Calculated properties

Q: What does r²SCAN give for Ti2VIr(011) (Ama2) (outermost layer half a plane of Ti, subsurface TiVIr and, on the other side, outermost layer half a plane of Ti, subsurface Ti2Ir)?
A: The mean E_surf is 2.55 J m⁻² and the mean tensile surface stress τ (in-plane average) is 1.3 N/m.

Task: estimate the r²SCAN result for La2AgSbS5 (Cmc21).
Answer: hull distance 95 meV atom⁻¹, atomisation energy per atom 4.54 eV atom⁻¹, density ρ 5.26 g/cm³ and formation energy with SOC -1.419 eV atom⁻¹

Q: What does r²SCAN give for Na4BaPd3F12 (Im-3)?
A: The Vzz(Na) is 0.37 ×10²¹ V/m², the sodium electric field gradient (EFG) asymmetry parameter is 0.00, the size of the Na NMR quadrupolar coupling CQ is 0.921 MHz, the highest Na NQR frequency is 0.460 MHz, the Vzz(Ba) is 0.00 ×10²¹ V/m² and the Vzz(F) is 13.3 ×10²¹ V/m².

Task: estimate the r²SCAN+U result for Ca3MnO4 (Cmmm).
Answer: NN Mn–O separation 2.32 Å and NN Ca–O separation 2.35 Å

Q: What does r²SCAN+rVV10 give for BaAl2S4 (I422) (at 300 K)?
A: The frequency below which phonons contribute 50% of κL in 100 nm grains is 92 cm^-1 and the frequency below which phonons contribute 90% of κL in 100 nm grains is 274 cm^-1.

Task: estimate the r²SCAN result for Ti4C3Bi (P21/m).
Answer: volume per atom 15.1 Å³ per atom

Task: estimate the BEEF-vdW result for a tellurium atom occupying a selenium lattice site (TeSe) (site 2 of 3) in Y6BiSe5 (C2/m) (1 in 15).
Answer: D(E) averaged from about 0.4 eV below to about 0.4 eV above EF 0.476 states/eV per atom

Task: estimate the r²SCAN+U result for SrW2O6 (C2/m) (at 600 K).
Answer: κL 2.5 W m-1 K-1, lattice contribution to thermal conductivity in the isotopically pure limit 2.5 W m-1 K-1, lattice contribution to the thermal conductivity with 100 nm grains 2.1 W m-1 K-1, phonon thermal diffusivity Dph 0.93 mm²/s, volumetric heat capacity at constant volume 2.66 MJ/(m³ K) and Cv-weighted anharmonic phonon linewidth as % of frequency 4.7

Task: estimate the r²SCAN with HSE06 band edges result for a potassium atom occupying a barium lattice site (KBa) in Ba3(PO4)2 (R-3m) (site 6c at 0 0 0.21, in the growth that favours it most) (remark: further charges may be stable).
Answer: E_form at the VBM (q = 0) 0.78 eV and E_form at the VBM (q = -1) 2.08 eV

Task: estimate the r²SCAN result for Mg16CuAl12 (Cm).
Answer: electronic density of states at the Fermi level N(EF) 0.30 per eV per atom

Q: What does HSE give for Ca5GeSe6 (C2/m)?
A: The high-frequency dielectric constant is 6.08, the real part of the refractive index is 2.47, the n_max − n_min is 0.006, the reflectivity below the band gap is 0.179 and the electronic polarizability is 45.6 Å³ per formula unit.

Task: estimate the PET-OMAD-S (machine-learned potential) result for KNbO3 (Pm-3m) (+3% uniaxial strain along [001], other dimensions held).
Answer: energy relative to the unstrained structure 12.64 meV atom⁻¹ and stress along the uniaxial loading direction (positive for tension) 10.15 GPa

Task: estimate the r²SCAN result for AcPdScSe3 (P21/m).
Answer: electron occupation of the 4p subshell per selenium atom 4.6 and normalized first moment of the occupied Se 4p projected density of states about the VBM -3.52 eV

Q: What does PBEsol+DMFT give for AgNi2VS4 (P-42m) (+2.4% uniaxial strain along [110])?
A: The max. long-lived d moment (PM state) is 0.455 Bohr magnetons, the largest instantaneous d-electron local moment is 1.764 Bohr magnetons and the quasi-particle mass in units of the bare band mass is 1.972.

Q: What does r²SCAN give for NaSrPaZrO6 (P-1)?
A: The electron polaron level below the CBM is 1.90 eV, the electron self-trapping energy is 0.94 eV and the EST (electron localised on a metal or metalloid) is 0.94 eV.

Q: What does r²SCAN+SOC give for Sr2CoPdN (P4/mmm)?
A: The orbital contribution to the Co magnetic moment with spins oriented along the c axis is 0.029 Bohr magnetons and the Co orbital moment for magnetization along the b axis is 0.064 Bohr magnetons.

Task: estimate the r²SCAN result for Zr2Pd2AgAuIn2 (P-4m2).
Answer: average QTAIM atomic volume of Zr 14.2 Å^3, average QTAIM atomic volume of Pd 20.7 Å^3, average QTAIM atomic volume of Ag 19.7 Å^3, average QTAIM atomic volume of Au 22.6 Å^3 and average QTAIM atomic volume of In 18.1 Å^3

Task: estimate the MACE-MPA-0 (machine-learned potential) result for Pt3Au2 (R-3m).
Answer: lowest optical phonon frequency at Γ (imaginary shown as negative) 32.83 cm^-1

Q: What does r²SCAN give for the (110) surface of Mo3B2 (P4/mbm)?
A: The surface formation energy is 3.20 J m⁻².

Task: estimate the r²SCAN+U result for Sr3Ca5Mn3Fe5O24 (P1).
Answer: bulk elastic modulus 170 GPa

Q: What does r²SCAN give for Ca3Co2Cu2P4 (P-3m1)?
A: The bare plasma frequency ωpl is 2.58 eV, the rms band velocity at the Fermi level is 3.07 ×10⁵ m/s, the product of resistivity and mean free path is 26.2 ×10⁻¹⁶ Ω m², the minimum plasma frequency is 0.51 eV, the maximum plasma frequency is 3.14 eV and the resistivity × MFP along the best axis is 18.0 ×10⁻¹⁶ Ω m².

Q: What does r²SCAN+U+rVV10 give for MnMoTeO6 (P21212)?
A: The energy cost of exfoliation per unit area (ΔE_exf) is 33.9 meV Å⁻² and the non-dispersion part of the exfoliation energy is 15.3 meV Å⁻².

Task: estimate the r²SCAN+U+rVV10 result for Rb2WBr6 (C2/m).
Answer: electron occupation of the 4p subshell per rubidium atom 6.0, normalized first moment of the occupied Rb 4p projected density of states about the VBM -9.72 eV, electron occupation of the 5d subshell per tungsten atom 4.3, electron occupation of the 4p subshell per bromine atom 5.5 and normalized first moment of the occupied Br 4p projected density of states about the VBM -1.97 eV

Task: estimate the HSE result for SbOCl (C2/m).
Answer: theoretical band gap 3.94 eV